First-principles data

Crystal & Space group & Method & Remark & Magnetic moment [μB/formula unit] \\
\hline
CrS2 (chromium disulfide) & I-42d, No. 122 & rev-vdW-DF2 & - & 1.98 \\
K4AsI & I41/amd & r2SCAN & - & 0.00 \\
Cr2TiNbHf2N6 & C2, No. 5 & WC & another spin order may be lower & 4.41 \\
RuGaAl & Fdd2, No. 43 & r2SCAN & - & 0.00 \\
hexagonal FeGe & P6/mmm & PBEsol+SOC & other calculations of this phase find no net moment & 1.28 \\
InGaO3 & Ibca, No. 73 & r2SCAN & - & 0.00 \\
TbMn4Al8 & I4/mmm, No. 139 & r2SCAN & 4f moments left out & 0.00 \\
NiIrGe2 & Pmn21, No. 31 & r2SCAN+rVV10 & - & 0.00 \\
Mn3O5 & P-1, No. 2 & r2SCAN+U & - & 11.00 \\
La2Mn2O3Se2 & I4/mmm, No. 139 & PBEsol & - & 0.00 \\
Mg4N2Te & Fd-3m, No. 227 & r2SCAN+rVV10 & - & 0.00 \\
BaAu2O4 & I41/a, No. 88 & r2SCANh & - & 0.00 \\
Cs3RbTe4 & P-6m2, No. 187 & r2SCAN+rVV10 & - & 0.00 \\
TlAuI2 & C2/m, No. 12 & HSE06 & - & 0.00 \\
Ni2NbSi & P63/mmc & r2SCAN & - & 0.00 \\
orthorhombic strontium tin oxide & Pnma, No. 62 & HSE06 & - & 0.00 \\
Ag3VS4 & P-43m, No. 215 & r2SCAN & - & 0.00 \\
Fe6Ni3Si2Ge & Imm2, No. 44 & PBEsol & another spin order may be lower & 13.71 \\
VAlGe & Fdd2, No. 43 & r2SCAN+rVV10 & - & 0.00 \\
ZnBe2N2 & P-4m2, No. 115 & r2SCAN & - & 0.00 \\
stumpflite (PtSb) & - & r2SCAN & - & 0.00 \\
CsCuTe & Cmcm, No. 63 & HSEsol & - & 0.00 \\
K2Ni3F9 & P-3m1, No. 164 & r2SCAN+U & - & 5.00 \\
MgMo2Se4 & Fd-3m & HISS & not the ground state & 6.00 \\